{"formula": "In₂CS", "sg": "R3m", "xc": "revPBE+D3(BJ)", "volume of the unit cell (hexagonal axes) [Å³]": 249.0, "number of atoms in the cell": 12}